[r2SCAN meta-GGA] intermetallic GdZnSn2 [No. 129]: Cv(50 K) = 50.8 J/(mol K), Cv(100 K) = 81.6 J/(mol K), Cv(200 K) = 94.8 J/(mol K), Cv(298 K) = 97.2 J/(mol K), Cv(600 K) = 99.2 J/(mol K), Cv(1000 K) = 99.6 J/(mol K)
[r2SCAN meta-GGA] LaGaOS2 [No. 57]: Cv(50 K) = 26.0 J/(mol K), Cv(100 K) = 60.0 J/(mol K), Cv(200 K) = 94.5 J/(mol K), Cv(298 K) = 108.0 J/(mol K), Cv(600 K) = 120.0 J/(mol K), Cv(1000 K) = 123.0 J/(mol K)
[r2SCAN meta-GGA] YAlO2S [P4mm]: Cv(50 K) = 9.0 J/(mol K), Cv(100 K) = 34.5 J/(mol K), Cv(200 K) = 75.5 J/(mol K), Cv(298 K) = 96.5 J/(mol K), Cv(600 K) = 116.0 J/(mol K), Cv(1000 K) = 121.5 J/(mol K)
[r2SCAN+rVV10] CuAlP2S6 [No. 146]: Cv(50 K) = 43 J/(mol K), Cv(100 K) = 105 J/(mol K), Cv(200 K) = 178 J/(mol K), Cv(298 K) = 209 J/(mol K), Cv(600 K) = 238 J/(mol K), Cv(1000 K) = 245 J/(mol K)
[r2SCAN+U] rubidium iron chloride RbFeCl3 [No. 15]: Cv(50 K) = 54.5 J/(mol K), Cv(100 K) = 90.5 J/(mol K), Cv(200 K) = 113.5 J/(mol K), Cv(298 K) = 119.5 J/(mol K), Cv(600 K) = 123.5 J/(mol K), Cv(1000 K) = 124.0 J/(mol K)
[r2SCAN meta-GGA] yttrium platinum silicide Y2PtSi3 [No. 191]: Cv(50 K) = 36.6 J/(mol K), Cv(100 K) = 81.0 J/(mol K), Cv(200 K) = 119.4 J/(mol K), Cv(298 K) = 133.8 J/(mol K), Cv(600 K) = 145.2 J/(mol K), Cv(1000 K) = 148.2 J/(mol K)
[r2SCAN meta-GGA] lanthanum yttrium sulfide LaY3S6 [No. 11]: Cv(50 K) = 56 J/(mol K), Cv(100 K) = 140 J/(mol K), Cv(200 K) = 210 J/(mol K), Cv(298 K) = 230 J/(mol K), Cv(600 K) = 244 J/(mol K), Cv(1000 K) = 248 J/(mol K)
[r2SCAN meta-GGA] K3Ho(PO4)2 [No. 11]: Cv(50 K) = 55 J/(mol K), Cv(100 K) = 133 J/(mol K), Cv(200 K) = 210 J/(mol K), Cv(298 K) = 252 J/(mol K), Cv(600 K) = 311 J/(mol K), Cv(1000 K) = 333 J/(mol K)
[r2SCAN meta-GGA] Ca2(BO3)Cl [No. 14]: Cv(50 K) = 19.6 J/(mol K), Cv(100 K) = 60.9 J/(mol K), Cv(200 K) = 105.7 J/(mol K), Cv(298 K) = 127.4 J/(mol K), Cv(600 K) = 155.4 J/(mol K), Cv(1000 K) = 166.6 J/(mol K)
[r2SCAN meta-GGA] Gd2Si2O7 [No. 92]: Cv(50 K) = 29 J/(mol K), Cv(100 K) = 79 J/(mol K), Cv(200 K) = 148 J/(mol K), Cv(298 K) = 190 J/(mol K), Cv(600 K) = 244 J/(mol K), Cv(1000 K) = 262 J/(mol K)
[r2SCAN+rVV10] CsSmSiS4 [No. 19]: Cv(50 K) = 52.5 J/(mol K), Cv(100 K) = 96.6 J/(mol K), Cv(200 K) = 137.9 J/(mol K), Cv(298 K) = 154.7 J/(mol K), Cv(600 K) = 168.7 J/(mol K), Cv(1000 K) = 172.2 J/(mol K)
[r2SCAN meta-GGA] CaBiGaB2O7 [Cmm2]: Cv(50 K) = 29 J/(mol K), Cv(100 K) = 78 J/(mol K), Cv(200 K) = 151 J/(mol K), Cv(298 K) = 198 J/(mol K), Cv(600 K) = 263 J/(mol K), Cv(1000 K) = 284 J/(mol K)
[r2SCAN meta-GGA] K2Cu2GeS4 [No. 13]: Cv(50 K) = 80.1 J/(mol K), Cv(100 K) = 143.1 J/(mol K), Cv(200 K) = 193.5 J/(mol K), Cv(298 K) = 208.8 J/(mol K), Cv(600 K) = 220.5 J/(mol K), Cv(1000 K) = 223.2 J/(mol K)
[r2SCAN meta-GGA] copper magnesium indium sulfide Cu2MgIn2S5 [No. 8]: Cv(50 K) = 71 J/(mol K), Cv(100 K) = 136 J/(mol K), Cv(200 K) = 204 J/(mol K), Cv(298 K) = 227 J/(mol K), Cv(600 K) = 243 J/(mol K), Cv(1000 K) = 247 J/(mol K)
[r2SCAN+rVV10] HfSeS [No. 11]: Cv(50 K) = 21.6 J/(mol K), Cv(100 K) = 45.0 J/(mol K), Cv(200 K) = 64.2 J/(mol K), Cv(298 K) = 69.6 J/(mol K), Cv(600 K) = 73.5 J/(mol K), Cv(1000 K) = 74.4 J/(mol K)
[r2SCAN meta-GGA] strontium nickel nitride Sr2NiN2 [No. 139]: Cv(50 K) = 26.5 J/(mol K), Cv(100 K) = 63.5 J/(mol K), Cv(200 K) = 94.0 J/(mol K), Cv(298 K) = 106.5 J/(mol K), Cv(600 K) = 119.0 J/(mol K), Cv(1000 K) = 122.5 J/(mol K)
[r2SCAN meta-GGA] strontium magnesium silicide SrMgSi2 [No. 62]: Cv(50 K) = 20.0 J/(mol K), Cv(100 K) = 52.4 J/(mol K), Cv(200 K) = 81.6 J/(mol K), Cv(298 K) = 90.8 J/(mol K), Cv(600 K) = 97.2 J/(mol K), Cv(1000 K) = 98.8 J/(mol K)
[r2SCAN meta-GGA] Sr6YRh(BO3)6 [R-3]: Cv(50 K) = 96 J/(mol K), Cv(100 K) = 253 J/(mol K), Cv(200 K) = 435 J/(mol K), Cv(298 K) = 541 J/(mol K), Cv(600 K) = 691 J/(mol K), Cv(1000 K) = 752 J/(mol K)
[r2SCAN meta-GGA] orthorhombic perovskite CaIrO3: Cv(50 K) = 13.5 J/(mol K), Cv(100 K) = 40.0 J/(mol K), Cv(200 K) = 78.5 J/(mol K), Cv(298 K) = 98.0 J/(mol K), Cv(600 K) = 117.0 J/(mol K), Cv(1000 K) = 121.5 J/(mol K)
[r2SCAN meta-GGA] calcium titanium tin oxide Ca2TiSn2O8 [No. 12]: Cv(50 K) = 31 J/(mol K), Cv(100 K) = 94 J/(mol K), Cv(200 K) = 196 J/(mol K), Cv(298 K) = 250 J/(mol K), Cv(600 K) = 302 J/(mol K), Cv(1000 K) = 316 J/(mol K)
[r2SCAN+U] Mn2CrV3(PO4)6 [No. 1]: Cv(50 K) = 79 J/(mol K), Cv(100 K) = 227 J/(mol K), Cv(200 K) = 450 J/(mol K), Cv(298 K) = 587 J/(mol K), Cv(600 K) = 778 J/(mol K), Cv(1000 K) = 850 J/(mol K)
[r2SCAN meta-GGA] strontium gallium ruthenium oxide Sr6Ga2RuO12 [No. 12]: Cv(50 K) = 82 J/(mol K), Cv(100 K) = 216 J/(mol K), Cv(200 K) = 370 J/(mol K), Cv(298 K) = 435 J/(mol K), Cv(600 K) = 498 J/(mol K), Cv(1000 K) = 514 J/(mol K)
[r2SCAN meta-GGA] LaTeO4F [No. 12]: Cv(50 K) = 40.6 J/(mol K), Cv(100 K) = 80.5 J/(mol K), Cv(200 K) = 120.4 J/(mol K), Cv(298 K) = 140.0 J/(mol K), Cv(600 K) = 162.4 J/(mol K), Cv(1000 K) = 170.1 J/(mol K)
[r2SCAN+U] YMnAlO5 [Pbam]: Cv(50 K) = 9.6 J/(mol K), Cv(100 K) = 39.2 J/(mol K), Cv(200 K) = 101.6 J/(mol K), Cv(298 K) = 140.0 J/(mol K), Cv(600 K) = 180.8 J/(mol K), Cv(1000 K) = 192.0 J/(mol K)